{"compound": "Na2Zn2CS", "space_group": "P4mm", "method": "SevenNet-l3i5 (machine-learned potential)", "unit-cell volume [Å³]": 106.4, "number of formula units Z": 1, "volume per atom [Å³]": 17.73}